When Mo$_5$WV$_6$ (Immm, No. 71) is calculated with r2SCAN meta-GGA, the average Bader charge of V is 0.66 e, the average Bader charge of W is -0.92 e and the average Bader charge of Mo is -0.61 e.
We ran r²SCAN shifted to the HSE06 gap on TlAg(SO4)2 (C2/m) and found that its static index of refraction (electronic only) is 1.82, its ε$_{inf}$ is 3.30, its refractive index n (λ = 589 nm) is 1.90, its long-wavelength birefringence is 0.093, its 589 nm birefringence is 0.160 and its direct absorption edge (α = 1 μm⁻¹) is 2.80 eV.
When Zr$_5$N$_2$ (C2/c, No. 15) is calculated with r2SCAN meta-GGA, the CIELAB lightness is 74, the CIELAB a* (+ red, − green) is 2, the b* value is 2 and the CIELAB chroma is 3.
We ran r²SCAN + SOC on p-type transport in LiBr·H$_2$O (Cmcm, No. 63) and found that its thermoelectric power (TEP) at 300 K with doping of 1e+18 per cubic centimetre is 706 μV K⁻¹, its thermoelectric power (TEP) at 300 K with doping of 1e+19 per cubic centimetre is 508 μV K⁻¹, its thermoelectric power (TEP) at 300 K with doping of 1e+20 per cubic centimetre is 313 μV K⁻¹ and its thermoelectric power (TEP) at 300 K with doping of 1e+21 per cubic centimetre is 142 μV K⁻¹.
When the CaHfO$_3$–Ba$_{0.5}$Ca$_{0.5}$Sn$_{0.75}$Ti$_{0.25}$O$_3$ heterointerface, coherently strained to (001)-oriented Ba$_{0.5}$Ca$_{0.5}$Sn$_{0.75}$Ti$_{0.25}$O$_3$ is calculated with a dielectric-dependent hybrid + SOC (remark: this method failed a lab check: barrier for electrons), the barrier height for electrons going from CaHfO$_3$ to Ba$_{0.5}$Ca$_{0.5}$Sn$_{0.75}$Ti$_{0.25}$O$_3$ is -1.84 eV.
When PtSnNbTe$_6$ (R3, No. 146) (under biaxial strain of +2% in the (0001) plane, other dimensions fixed) is calculated with HSE06 hybrid DFT, the DOS near E$_F$ (about ±0.2 eV) is 0.365 states/eV per atom.
We ran r²SCAN+rVV10 on C$_{12}$H$_{23}$NO$_4$ (Cc, No. 9) and found that its Bader volume averaged over C sites is 7.7 Å^3, its Bader volume averaged over H sites is 6.1 Å^3, its Bader volume averaged over O sites is 17.3 Å^3 and its Bader volume averaged over N sites is 10.6 Å^3.
We ran r2SCAN meta-GGA on Zn$_3$IrY$_3$ (C2/m, No. 12) and found that its R at λ = 450 nm is 46 %, its R at λ = 550 nm is 52 %, its R at λ = 633 nm is 55 % and its R at λ = 650 nm is 55 %.
When Sr2Np2N5 (Ima2) is calculated with r2SCAN meta-GGA, the m$_e$* along a is 5.7 mₑ and the m$_e$*[001] is 6.3 mₑ.
We ran r²SCAN+rVV10 on Sb$_{45}$S$_{31}$Ge$_{18}$Se$_6$ glass (remark: a learned potential made the glass; this method failed its lab check; its conductivities tend to be low) and found that its AF thermal conductivity at 600 K is 0.160 W/m·K.
We ran r²SCAN+rVV10 on Ca4O3(OH)2 (P-3m1) and found that its calculated min. direct gap is 4.94 eV.
We ran r2SCAN meta-GGA on Ti2Rh5Ir (Pbam) and found that its bare plasma frequency ω$_{pl}$ is 5.03 eV, its square root of the mean-square Fermi velocity is 4.20 ×10⁵ m/s, its interconnect figure of merit ρλ is 8.97 ×10⁻¹⁶ Ω m², its lowest plasma frequency ω$_p$ is 4.84 eV, its maximum plasma energy ħω_p is 5.36 eV and its ρλ product along the best axis is 8.09 ×10⁻¹⁶ Ω m².
When TiZnCsOF$_5$ (Imma, No. 74) is calculated with r2SCAN meta-GGA, the E$_f$ is -3.17 eV per atom.
We ran r2SCAN meta-GGA on NiTa$_4$Si (I422, No. 97) and found that its shortest Ni–Si distance is 2.47 angstrom and its shortest Ta–Ni distance is 2.64 angstrom.
When C$_6$H$_{15}$BrN$_3$NaO$_3$ (P31c, No. 159) is calculated with r²SCAN+rVV10, the E_above_hull is 130 meV atom⁻¹, the cohesive energy is 4.17 eV per atom and the crystal density is 1.93 g/cm^3.
We ran HSE06 hybrid DFT on BaCa2P2 (P-3m1) and found that its calculated VBM–CBM gap is 2.16 eV.